DFT results

When Sc2TaNbGe2 (P-4m2) is calculated with r²SCAN, the fractional change in magnetic moment per fractional change in volume is 0.79 and the bulk modulus is 124 GPa.
We ran r²SCAN on Fe2Pd3Pt (Cmcm) and found that its fractional change in magnetic moment per fractional change in volume is 0.32 and its bulk modulus is 186 GPa.
We ran r²SCAN on Sc3HfFe8 (R3m) and found that its fractional change in magnetic moment per fractional change in volume is 0.90 and its bulk modulus is 135 GPa.
We ran r²SCAN on Cr5NbV4 (P4/mmm) and found that its fractional change in magnetic moment per fractional change in volume is 3.64 and its bulk modulus is 139 GPa.